Q: What does DFT (r2SCAN) give for CaMg30HfO32 [P4/mmm]?
A: The volume is 10 Å³/atom.

Q: What does DFT-PBEsol give for HfZrZnIn [No. 139] (pressure: 5 GPa)?
A: The density of states within about 0.2 eV of the Fermi level is 0.778 states/eV per atom.

Task: estimate the PBEsol+SOC result for MoClI3 [No. 186].
Answer: net magnetic moment 0.4 μB/atom

Q: What does DFT (r2SCAN) give for Nb15MoO40F [No. 5]?
A: The mean electron effective mass is 1.60 m_e.

Task: estimate the r²SCAN with HSE06 band edges result for S on F's site in CaMg(AsO4)F [C2/c] (in the growth that favours it most) (remark: further charges may be stable).
Answer: formation energy with Fermi level at valence band top (charge +3) -3.68 eV, formation energy with Fermi level at valence band top (charge +2) -0.93 eV, formation energy with Fermi level at valence band top (charge 0) 4.19 eV and formation energy with Fermi level at valence band top (charge -1) 7.78 eV

Task: estimate the r²SCAN+rVV10 result for RbY4BiTe4 [No. 160].
Answer: volume 32 Å³/atom

Q: What does revM11 give for MgCdHg4S6 [No. 8] (+1.6% [100] uniaxial strain)?
A: The calculated smallest direct gap is 5.873 eV.

Task: estimate the r²SCAN+U result for GdBi3Cr4O12 [Pm].
Answer: site moments (Gd) 6.86 μB

Task: estimate the DFT-PBEsol result for Ti4AuAl3 [No. 123].
Answer: bulk modulus 128 GPa

Q: What does r²SCAN+rVV10 give for amorphous In0.47Ga0.37Zn0.16O1.42 (remark: a learned potential made the glass; this method failed its lab check; its conductivities tend to be low)?
A: The Allen-Feldman thermal conductivity (100 K) is 0.445 W/(m K), the Allen-Feldman thermal conductivity (150 K) is 0.579 W/(m K), the Allen-Feldman thermal conductivity (200 K) is 0.670 W/(m K), the Allen-Feldman thermal conductivity (250 K) is 0.732 W/(m K), the Allen-Feldman thermal conductivity (400 K) is 0.828 W/(m K) and the Allen-Feldman thermal conductivity (500 K) is 0.856 W/(m K).

Task: estimate the DFT (r2SCAN) result for Y2Ni2Ga [No. 71].
Answer: mean on site force constant (Y) 91 N/m, mean on site force constant (Ni) 72 N/m and mean on site force constant (Ga) 97 N/m

Task: estimate the DFT (r2SCAN) result for Fe31Pd32P [I4/mmm].
Answer: formation energy -0.1 eV/atom